DFT results

- Al2NiPd8 (Immm): r2SCAN magnetic moment 0.00 μB/atom
- CsK2ZnF6 (P21/c): r2SCAN magnetic moment 0.10 μB/atom
- ScIr2Pb (Fm-3m): r2SCAN+rVV10 magnetic moment 0.26 μB/atom
- Cu2FeSnSe4 (I-42m): r2SCAN magnetic moment 0.00 μB/atom